First-principles data

Compound & Space group & System & Method & Remark & Result \\
\hline
a-Al0.88Nb0.07Ti0.05O1.6 & - & - & r2SCAN with HSE06's shift & a learned potential made the glass & calculated Tauc gap 4.468 eV; n at 633 nm 1.772 \\
Mo7Ti & P4/mmm & - & DFT-r2SCAN & - & distance between nearest molybdenum atoms 2.72 Å; shortest Ti–Mo distance 2.73 Å \\
K2PdS2 & Immm & - & DFT-r2SCAN & - & RMS atomic displacement (K, a axis, 298 K) 0.134 Å; root mean square displacement (RMSD) of K along the crystallographic b axis at 298 K 0.145 Å; u_rms,∥c(K, 298 K) 0.128 Å; RMS atomic displacement (Pd, a axis, 298 K) 0.080 Å; root mean square displacement (RMSD) of Pd along the crystallographic b axis at 298 K 0.098 Å; u_rms,∥c(Pd, 298 K) 0.104 Å \\
Cu3Se2TaTe2 & Cmm2 & - & DFT-r2SCAN & signs depend on the cell's orientation & second-harmonic generation coefficient d31 27.2 pm/V; second-harmonic generation coefficient d33 -17.7 pm/V; second-harmonic generation coefficient d32 -9.80 pm/V \\
MgGa2SnO6 & R3 & electrons & HSE06 with spin–orbit coupling & - & maximum PF/τ at 300 K 2.2 ×10¹⁰ W/(m K² s); maximum PF/τ at 600 K 6.0 ×10¹⁰ W/(m K² s); maximum PF/τ at 900 K 11 ×10¹⁰ W/(m K² s) \\
I-42d ZnSnP2(100) on P-4m2 InGaAs2(001) [zincblende (100)] & - & - & r2SCAN+rVV10 & - & shortest interatomic distance across the interface 2.39 Å \\
FLa2NTe & I-4m2 & - & DFT-r2SCAN & - & largest linear electro-optic coefficient 13.3 pm/V; (n³r)_max 239 pm/V; maximum n³r/ε with ε along the applied field 6.50 pm/V \\
Mg2Pd3Sc & Cmmm & - & DFT-r2SCAN & - & shortest Mg–Pd distance 2.74 Å; shortest Sc–Pd distance 2.76 Å \\
ordered Ge0.4375Si0.5625 & P1 & - & r2SCAN shifted to the HSE06 gap & - & zero-frequency electronic refractive index 3.50; ε∞ 12.3; n(589 nm) 4.10; Δn(λ → ∞) 0.003; Δn at 589 nm 0.016; photon energy hν at the 1 per micron onset of direct absorption 2.18 eV \\
AuCTh3 & Cmcm & - & DFT-r2SCAN & - & total DOS at the Fermi energy calculated with SOC 0.76 per eV per atom \\
N2OSSb2Th4 & C222 & - & MACE-MPA-0 (machine-learned potential) & - & bulk modulus B 81 GPa \\
AcTl3 & Pm-3m & - & DFT-r2SCAN & - & total DOS at the Fermi energy calculated with SOC 0.67 per eV per atom \\
BaPbLu4O8 & Amm2 & - & DFT-r2SCAN & - & lowest zone-centre optic mode frequency (negative when imaginary) 13.42 cm^-1; average ε∞ 4.540; directionally averaged long-wavelength refractive index 2.131 \\
ordered Sr0.875Ca0.125 & Fm-3m & - & DFT-r2SCAN & - & elastic stiffness C11 14.4 GPa; elastic stiffness C12 11.2 GPa; elastic stiffness C44 13.9 GPa \\
AlCTa2 MAX phase & - & -1% biaxial strain in the (11-20) plane & DFT-r2SCAN & - & lowest zone-centre optic mode frequency (negative when imaginary) 67.79 cm^-1 \\
InMgSc2 & Pmmm & - & DFT-r2SCAN & - & total magnetic moment per atom 0.00 Bohr magnetons per atom \\